CaPdO3 [P2_1/m] / DFT (r2SCAN) / formation energy per atom: -1.69 eV atom⁻¹